{"formula": "SrCuIn", "sg": "C2/m, no. 12", "xc": "r2SCAN", "energy above the ground-state hull [meV per atom]": 74, "cohesion energy [eV per atom]": 3.00, "D(E_F) [per eV per atom]": 0.50, "unrenormalized Sommerfeld coefficient γ_0 [mJ/(mol K²)]": 3.51, "D_calc [g cm⁻³]": 5.76}
{"formula": "ScMgRh4Al2", "sg": "P4/mmm, no. 123", "xc": "r2SCAN", "energy above the ground-state hull [meV per atom]": 0.0, "cohesion energy [eV per atom]": 5.37, "D(E_F) [per eV per atom]": 0.21, "unrenormalized Sommerfeld coefficient γ_0 [mJ/(mol K²)]": 3.92, "D_calc [g cm⁻³]": 7.77}
{"formula": "SrLaIr4", "sg": "F-43m, no. 216", "xc": "r2SCAN", "energy above the ground-state hull [meV per atom]": 17, "cohesion energy [eV per atom]": 6.27, "D(E_F) [per eV per atom]": 1.05, "unrenormalized Sommerfeld coefficient γ_0 [mJ/(mol K²)]": 14.82, "D_calc [g cm⁻³]": 14.47, "DFT+SOC formation energy [eV per atom]": -0.563}
{"formula": "Y4Mg3Ga", "sg": "P4/mmm, no. 123", "xc": "r2SCAN", "energy above the ground-state hull [meV per atom]": 30, "cohesion energy [eV per atom]": 3.31, "D(E_F) [per eV per atom]": 0.69, "unrenormalized Sommerfeld coefficient γ_0 [mJ/(mol K²)]": 12.96, "D_calc [g cm⁻³]": 3.93}
{"formula": "HfTi2N2", "sg": "Immm, no. 71", "xc": "r2SCAN", "energy above the ground-state hull [meV per atom]": 0.0, "cohesion energy [eV per atom]": 6.74, "D(E_F) [per eV per atom]": 0.40, "unrenormalized Sommerfeld coefficient γ_0 [mJ/(mol K²)]": 4.75, "D_calc [g cm⁻³]": 8.16, "DFT+SOC formation energy [eV per atom]": -1.674}
{"formula": "Mn3FeSi4", "sg": "R3", "xc": "r2SCAN", "energy above the ground-state hull [meV per atom]": 21, "cohesion energy [eV per atom]": 4.44, "D(E_F) [per eV per atom]": 0.29, "unrenormalized Sommerfeld coefficient γ_0 [mJ/(mol K²)]": 5.52, "D_calc [g cm⁻³]": 5.96}
{"formula": "CrMnRu4", "sg": "Amm2, no. 38", "xc": "r2SCAN", "energy above the ground-state hull [meV per atom]": 90, "cohesion energy [eV per atom]": 5.28, "D(E_F) [per eV per atom]": 0.86, "unrenormalized Sommerfeld coefficient γ_0 [mJ/(mol K²)]": 12.12, "D_calc [g cm⁻³]": 10.59}
{"formula": "NbRu", "sg": "Pmma", "xc": "r2SCAN", "energy above the ground-state hull [meV per atom]": 18, "cohesion energy [eV per atom]": 6.66, "D(E_F) [per eV per atom]": 0.36, "unrenormalized Sommerfeld coefficient γ_0 [mJ/(mol K²)]": 1.70, "D_calc [g cm⁻³]": 10.2}
{"formula": "Ti2PdZn8", "sg": "C2/m, no. 12", "xc": "r2SCAN", "energy above the ground-state hull [meV per atom]": 95, "cohesion energy [eV per atom]": 2.50, "D(E_F) [per eV per atom]": 0.38, "unrenormalized Sommerfeld coefficient γ_0 [mJ/(mol K²)]": 9.7, "D_calc [g cm⁻³]": 7.56}
{"formula": "Ag3S2Br2", "sg": "C2/m, no. 12", "xc": "r2SCAN", "energy above the ground-state hull [meV per atom]": 1, "cohesion energy [eV per atom]": 2.75, "D(E_F) [per eV per atom]": 0.31, "unrenormalized Sommerfeld coefficient γ_0 [mJ/(mol K²)]": 5.18, "D_calc [g cm⁻³]": 5.69}
{"formula": "CePd2In4", "sg": "Pnma", "xc": "r2SCAN", "energy above the ground-state hull [meV per atom]": 0.0, "cohesion energy [eV per atom]": 3.77, "D(E_F) [per eV per atom]": 0.38, "unrenormalized Sommerfeld coefficient γ_0 [mJ/(mol K²)]": 6.30, "D_calc [g cm⁻³]": 8.79}
{"formula": "Y3Rh7Ge4", "sg": "C2/m, no. 12", "xc": "r2SCAN", "energy above the ground-state hull [meV per atom]": 0.0, "cohesion energy [eV per atom]": 5.63, "D(E_F) [per eV per atom]": 0.40, "unrenormalized Sommerfeld coefficient γ_0 [mJ/(mol K²)]": 13.2, "D_calc [g cm⁻³]": 9.00}
{"formula": "Y4IrTe", "sg": "Pnma", "xc": "r2SCAN", "energy above the ground-state hull [meV per atom]": 21, "cohesion energy [eV per atom]": 5.23, "D(E_F) [per eV per atom]": 0.68, "unrenormalized Sommerfeld coefficient γ_0 [mJ/(mol K²)]": 9.66, "D_calc [g cm⁻³]": 7.01, "DFT+SOC formation energy [eV per atom]": -0.911}
{"formula": "HfRh4Al3", "sg": "R-3m, no. 166", "xc": "r2SCAN", "energy above the ground-state hull [meV per atom]": 35, "cohesion energy [eV per atom]": 5.96, "D(E_F) [per eV per atom]": 0.48, "unrenormalized Sommerfeld coefficient γ_0 [mJ/(mol K²)]": 9.12, "D_calc [g cm⁻³]": 9.74, "DFT+SOC formation energy [eV per atom]": -1.095}
{"formula": "Sr2Ag6ZnGa", "sg": "C2/m, no. 12", "xc": "r2SCAN", "energy above the ground-state hull [meV per atom]": 101, "cohesion energy [eV per atom]": 2.67, "D(E_F) [per eV per atom]": 0.41, "unrenormalized Sommerfeld coefficient γ_0 [mJ/(mol K²)]": 9.7, "D_calc [g cm⁻³]": 6.73}
{"formula": "K2CaInSb2", "sg": "Ibam, no. 72", "xc": "r2SCAN+rVV10", "energy above the ground-state hull [meV per atom]": 66, "cohesion energy [eV per atom]": 2.73, "D(E_F) [per eV per atom]": 0.22, "unrenormalized Sommerfeld coefficient γ_0 [mJ/(mol K²)]": 3.12, "D_calc [g cm⁻³]": 3.68, "DFT+SOC formation energy [eV per atom]": -0.678}
{"formula": "Y2PtSi3", "sg": "Imm2, no. 44", "xc": "r2SCAN", "energy above the ground-state hull [meV per atom]": 63, "cohesion energy [eV per atom]": 5.68, "D(E_F) [per eV per atom]": 0.40, "unrenormalized Sommerfeld coefficient γ_0 [mJ/(mol K²)]": 5.64, "D_calc [g cm⁻³]": 6.50, "DFT+SOC formation energy [eV per atom]": -1.022}
{"formula": "ordered LaTe0.25Se0.25S0.5", "sg": "P2/m, no. 10", "xc": "r2SCAN+rVV10", "energy above the ground-state hull [meV per atom]": 14, "cohesion energy [eV per atom]": 5.78, "D(E_F) [per eV per atom]": 0.37, "unrenormalized Sommerfeld coefficient γ_0 [mJ/(mol K²)]": 1.76, "D_calc [g cm⁻³]": 6.12, "DFT+SOC formation energy [eV per atom]": -2.246}
{"formula": "PaIrAl", "sg": "P-62m, no. 189", "xc": "r2SCAN", "energy above the ground-state hull [meV per atom]": 0.0, "cohesion energy [eV per atom]": 6.66, "D(E_F) [per eV per atom]": 0.49, "unrenormalized Sommerfeld coefficient γ_0 [mJ/(mol K²)]": 3.48, "D_calc [g cm⁻³]": 12.96, "DFT+SOC formation energy [eV per atom]": -1.002}
{"formula": "ScZr3C4", "sg": "P2/c", "xc": "r2SCAN", "energy above the ground-state hull [meV per atom]": 53, "cohesion energy [eV per atom]": 7.29, "D(E_F) [per eV per atom]": 0.29, "unrenormalized Sommerfeld coefficient γ_0 [mJ/(mol K²)]": 5.44, "D_calc [g cm⁻³]": 5.86}
{"formula": "MgPd2Au2", "sg": "C2/m", "xc": "r2SCAN", "energy above the ground-state hull [meV per atom]": 41, "cohesion energy [eV per atom]": 3.78, "D(E_F) [per eV per atom]": 0.31, "unrenormalized Sommerfeld coefficient γ_0 [mJ/(mol K²)]": 3.65, "D_calc [g cm⁻³]": 12.92, "DFT+SOC formation energy [eV per atom]": -0.431}
{"formula": "ZrNi4Al8", "sg": "I4/mmm, no. 139", "xc": "r2SCAN", "energy above the ground-state hull [meV per atom]": 24, "cohesion energy [eV per atom]": 4.69, "D(E_F) [per eV per atom]": 0.46, "unrenormalized Sommerfeld coefficient γ_0 [mJ/(mol K²)]": 14.2, "D_calc [g cm⁻³]": 5.04}
{"formula": "Zr5Ga2Sn2", "sg": "Cmce, no. 64", "xc": "r2SCAN", "energy above the ground-state hull [meV per atom]": 92, "cohesion energy [eV per atom]": 5.13, "D(E_F) [per eV per atom]": 0.69, "unrenormalized Sommerfeld coefficient γ_0 [mJ/(mol K²)]": 14.67, "D_calc [g cm⁻³]": 7.07, "DFT+SOC formation energy [eV per atom]": -0.615}
{"formula": "SrCu7F12", "sg": "Im-3, no. 204", "xc": "r2SCAN", "energy above the ground-state hull [meV per atom]": 124, "cohesion energy [eV per atom]": 3.87, "D(E_F) [per eV per atom]": 0.71, "unrenormalized Sommerfeld coefficient γ_0 [mJ/(mol K²)]": 33.2, "D_calc [g cm⁻³]": 5.32}
{"formula": "NiGeAs", "sg": "Pmn21, no. 31", "xc": "r2SCAN", "energy above the ground-state hull [meV per atom]": 37, "cohesion energy [eV per atom]": 3.99, "D(E_F) [per eV per atom]": 0.18, "unrenormalized Sommerfeld coefficient γ_0 [mJ/(mol K²)]": 1.26, "D_calc [g cm⁻³]": 7.30}
{"formula": "Sc2CoGeSi", "sg": "C2/m, no. 12", "xc": "r2SCAN", "energy above the ground-state hull [meV per atom]": 3, "cohesion energy [eV per atom]": 5.09, "D(E_F) [per eV per atom]": 0.54, "unrenormalized Sommerfeld coefficient γ_0 [mJ/(mol K²)]": 6.30, "D_calc [g cm⁻³]": 5.05}
{"formula": "Ti3Ir5", "sg": "Cmmm", "xc": "r2SCAN", "energy above the ground-state hull [meV per atom]": 0.0, "cohesion energy [eV per atom]": 7.10, "D(E_F) [per eV per atom]": 0.46, "unrenormalized Sommerfeld coefficient γ_0 [mJ/(mol K²)]": 8.72, "D_calc [g cm⁻³]": 15.69, "DFT+SOC formation energy [eV per atom]": -0.881}
{"formula": "YMg6Cu6", "sg": "Immm, no. 71", "xc": "r2SCAN", "energy above the ground-state hull [meV per atom]": 53, "cohesion energy [eV per atom]": 3.00, "D(E_F) [per eV per atom]": 0.43, "unrenormalized Sommerfeld coefficient γ_0 [mJ/(mol K²)]": 13.1, "D_calc [g cm⁻³]": 4.77}
{"formula": "Fe2Sb", "sg": "P4/nmm", "xc": "r2SCAN", "energy above the ground-state hull [meV per atom]": 42, "cohesion energy [eV per atom]": 3.92, "D(E_F) [per eV per atom]": 0.40, "unrenormalized Sommerfeld coefficient γ_0 [mJ/(mol K²)]": 2.79, "D_calc [g cm⁻³]": 7.93, "DFT+SOC formation energy [eV per atom]": 0.045}
{"formula": "ScCuSi", "sg": "P63/mmc, no. 194", "xc": "r2SCAN", "energy above the ground-state hull [meV per atom]": 40, "cohesion energy [eV per atom]": 4.85, "D(E_F) [per eV per atom]": 0.39, "unrenormalized Sommerfeld coefficient γ_0 [mJ/(mol K²)]": 2.79, "D_calc [g cm⁻³]": 4.76, "measured": "ScCuSi (TiNiSi type, Pnma): density = 4.81 g/cm³ (X-ray density, X-ray diffraction)"}
{"formula": "K2AcNp3O12", "sg": "R-3m, no. 166", "xc": "r2SCAN", "energy above the ground-state hull [meV per atom]": 41, "cohesion energy [eV per atom]": 5.84, "D(E_F) [per eV per atom]": 0.79, "unrenormalized Sommerfeld coefficient γ_0 [mJ/(mol K²)]": 33.7, "D_calc [g cm⁻³]": 6.44, "DFT+SOC formation energy [eV per atom]": -2.975}
{"formula": "Cu3SnSe3S", "sg": "Cm, no. 8", "xc": "r2SCAN", "energy above the ground-state hull [meV per atom]": 2, "cohesion energy [eV per atom]": 3.55, "D(E_F) [per eV per atom]": 0.48, "unrenormalized Sommerfeld coefficient γ_0 [mJ/(mol K²)]": 9.04, "D_calc [g cm⁻³]": 5.58, "DFT+SOC formation energy [eV per atom]": -0.363}